First-principles data

PET-OMat-S (machine-learned potential) gives Cs2CuNbSe4 in Fddd a unit cell volume (Z = 8) of 2271 Å³. vdW-DF-cx predicts that tetragonal Hf4ZnCu in P4/mmm has a unit cell volume of 111.7 Å³, a number of atoms in the cell of 6 and a volume per atom of 18.62 Å³. r2SCAN+rVV10 gives monoclinic C14H16CuN2O6 in P2_1/c a unit cell volume of 700.4 Å³, a number of atoms in the cell of 78 and a volume per atom of 8.980 Å³. r2SCAN+rVV10 gives CsBC2N4 in I-42d a unit cell volume (32 atoms) of 566.1 Å³. DFT (r2SCAN) gives hexagonal AlRhO3 in P6_3/mmc a unit cell volume of 98.80 Å³ and a number of formula units Z of 2. PET-OMAD-S (machine-learned potential) gives tetragonal Ca5Pd4Ag in P4/mmm a unit cell volume (10 atoms) of 214.9 Å³. DFT (r2SCAN) predicts that orthorhombic RaLaCuSe3 in Cmcm has a unit cell volume (24 atoms) of 697.9 Å³ and a volume per atom of 29.08 Å³. DFT-PBEsol gives PtCu3 in Pm-3m a unit cell volume of 49.37 Å³, a number of atoms in the cell of 4 and a volume per atom of 12.34 Å³. DFT-PBEsol gives monoclinic SrMgCu2Si2 in C2/m a unit cell volume (12 atoms) of 214.0 Å³. DFT (r2SCAN) predicts that Be7B in Fm-3m has a unit cell volume of 244.8 Å³ and a number of atoms in the cell of 32. r2SCAN+D3(BJ) gives monoclinic Sb2OSTe in C2/m a unit cell volume (Z = 4) of 496.0 Å³. DFT-PBEsol gives tetragonal WCu4Al3 in P4/mmm a unit cell volume of 103.4 Å³ and a number of formula units Z of 1. DFT (r2SCAN) gives Al2C in P63/mmc a unit cell volume of 78.54 Å³ and a number of atoms in the cell of 6. DFT (r2SCAN) predicts that cubic Ni7Pt in Fm-3m has a unit cell volume of 361.0 Å³, a number of formula units Z of 4 and a volume per atom of 11.28 Å³. DFT-PBEsol gives orthorhombic NiCu5 in Cmmm a unit cell volume (Z = 2) of 133.4 Å³. DFT-PBEsol predicts that cubic Al2Ti2O7 in Fd-3m has a unit cell volume of 852.6 Å³ and a number of formula units Z of 8. PET-OMat-S (machine-learned potential) predicts that tetragonal TiAu2Al in P4/mmm has a unit cell volume (Z = 1) of 67.29 Å³. DFT (r2SCAN) gives orthorhombic MgSiO3 in Pbcn a unit cell volume of 430.0 Å³, a number of formula units Z of 8 and a volume per atom of 10.75 Å³. DFT-PBEsol gives Ti3InN in Pm-3m a unit cell volume (5 atoms) of 71.45 Å³. mBEEF gives orthorhombic TiPd3Si5 in Imm2 a unit cell volume of 286.8 Å³ and a number of formula units Z of 2. hybrid DFT (HSE06) gives tetragonal URh2Pb2 in I4/mmm a unit cell volume (Z = 2) of 227.8 Å³. DFT-PBEsol gives tetragonal Li2MgHgBi2 in P-4m2 a unit cell volume of 156.8 Å³ and a number of atoms in the cell of 6. DFT (r2SCAN) gives tetragonal Hf3Ge2 in P4/mbm a unit cell volume of 187.0 Å³ and a number of atoms in the cell of 10. hybrid DFT (HSE06) predicts that LaLu3Cr4C2Si4 in Amm2 has a unit cell volume of 450.1 Å³, a number of formula units Z of 2 and a volume per atom of 16.08 Å³. DFT (r2SCAN) gives CaSn2Se3 in Immm a unit cell volume (12 atoms) of 326.3 Å³. DFT (LDA) predicts that rhombohedral CaCrF6 in R-3 has a unit cell volume (hexagonal axes, Z = 3) of 292.2 Å³. DFT-PBEsol gives tetragonal Ir8Ge in I4/mmm a unit cell volume of 255.1 Å³ and a number of formula units Z of 2. DFT-PBEsol gives ZrTaGaC in P63mc a unit cell volume (8 atoms) of 121.1 Å³. PET-OMAD-S (machine-learned potential) gives trigonal Pb3C2Ge in P3m1 a unit cell volume (Z = 1) of 133.0 Å³. r2SCAN+rVV10 predicts that rhombohedral InSb2Te4 in R-3m has a unit cell volume (hexagonal axes, 21 atoms) of 669.7 Å³ and a volume per atom of 31.89 Å³. DFT (r2SCAN) gives orthorhombic MnFeSi in Pnma a unit cell volume (12 atoms) of 146.9 Å³. MACE-MPA-0 (machine-learned potential) predicts that tetragonal InGa4P2Sb3 in I-4m2 has a unit cell volume of 544.8 Å³ and a number of atoms in the cell of 20.